Simulation summary

r2SCAN meta-GGA run on PtSbS [P2_13] (remark: with spin-orbit coupling) finished: energy above the convex hull of competing phases = 34 meV/atom
r2SCAN meta-GGA run on BaPbGaTaO6 [F-43m] (remark: with spin-orbit coupling) finished: energy above the convex hull of competing phases = 37 meV/atom
r2SCAN meta-GGA run on BaCl2F7 [P1] finished: energy above the convex hull of competing phases = 12 meV/atom